| Crystal | Symmetry | Theory | Result |
|---|---|---|---|
| ZnSnAsSb | Cc | PET-MAD-S 1.6 (machine-learned potential) | conventional cell volume 451.3 Å³; number of atoms in the cell 16 |
| K2Zn3F8 | C2/m | DFT (r2SCAN) | conventional cell volume (26 atoms) 394.2 Å³ |
| Ca<sub>2</sub>Au<sub>3</sub>Bi | Pmm2 | DFT (r2SCAN) | conventional cell volume 145.4 Å³; number of atoms in the cell 6 |
| zinc-blende CuCl | F-43m | DFT (r2SCAN) | conventional cell volume 153.8 Å³; number of atoms in the cell 8 |
| Hf<sub>2</sub>Ti<sub>5</sub>Al<sub>13</sub> | Pmmm | DFT (r2SCAN) | conventional cell volume (20 atoms) 325.8 Å³ |
| TaNbSb2O10 | Pm | DFT (r2SCAN) | conventional cell volume 191.4 Å³; number of atoms in the cell 14 |
| Tl<sub>4</sub>SnSe<sub>2</sub>S<sub>2</sub> | P-1 | r2SCAN+rVV10 | conventional cell volume (Z = 2) 540.7 Å³ |
| Si<sub>2</sub>GeSn | Pm | GFN1-xTB (tight binding) | conventional cell volume 188.3 Å³; number of formula units Z 2 |
| Pd2AuZn3 | P4/mmm | hybrid DFT (HSE06) | conventional cell volume 88.64 Å³; number of atoms in the cell 6 |
| Te2As2S | R-3m | r2SCAN+D3(BJ) | conventional cell volume (hexagonal axes, Z = 3) 381.8 Å³; volume per atom 25.45 Å³ |
| Cs2Hg3S4 | Ibam | B3LYP | conventional cell volume 1192 Å³; number of formula units Z 4 |
| NaAuTe | P63/mmc | MACE-MPA-0 (machine-learned potential) | conventional cell volume (Z = 2) 168.2 Å³ |
| ordered AuGaTe<sub>1.5</sub>Se<sub>0.5</sub> | C2 | r2SCAN+rVV10 | conventional cell volume (16 atoms) 450.9 Å³; volume per atom 28.18 Å³ |
| NiCo<sub>2</sub>Se<sub>4</sub> | C2/m | DFT (PBEsol) | conventional cell volume 219.0 Å³; number of atoms in the cell 14 |
| Ge2ZrTiO6 | Pmm2 | DFT (PBEsol) | conventional cell volume 130.7 Å³; number of formula units Z 1; volume per atom 13.07 Å³ |
| V2N | P42/mnm | PET-MAD-S 1.6 (machine-learned potential) | conventional cell volume 63.10 Å³; number of formula units Z 2; volume per atom 10.52 Å³ |